Simulation summary

compound & symmetry & system & functional & result \\
\hline
ScHf3Ni2 & Pmc21 & - & r2SCAN meta-GGA & reflectance (450 nm) 44 %; reflectance (550 nm) 46 %; reflectance (633 nm) 52 %; reflectance (650 nm) 52 % \\
orthorhombic FeGaO3 & Pna21 & (100) surface, O (out of 3 O) termination above 2 O (out of 3 O) and Fe2Ga2O3 & r2SCAN+U & moment within spheres of topmost atoms (Fe) 3.20 μB \\
Ca3YS4 & Cmmm & - & r2SCAN meta-GGA & nearest neighbours (Y–S) 2.78 Å; nearest neighbours (Ca–S) 2.82 Å \\
MgPtCuSn & F-43m & - & PBEsol+SOC & lowest optical phonon at the zone centre (negative if imaginary) 75.62 cm⁻¹ \\
HfVInC & P63mc & - & r2SCAN meta-GGA & net moment 0.00 μB per atom \\
Pb2GdTaO6 & C2/m & - & r2SCAN meta-GGA & energy of formation -2.54 eV per atom \\
Rb5K3H8 & R-3m & - & r2SCAN+rVV10 & field gradient Vzz (K) -0.43 ×10²¹ V/m²; field gradient's asymmetry (K) 0.96; quadrupole coupling size (K) 0.634 MHz; highest NQR line (K) 0.362 MHz \\
Rb2Ba2US6 & C2/m & - & r2SCAN+rVV10 shifted to the HSE06 gap & calculated onset above band gap 0.36 eV; onset of direct absorption at 10 per μm 2.86 eV; direct absorption at 589 nm 0.00 per μm; efficiency of an ideal solar cell 0.5 μm thick by direct absorption 7.3 % \\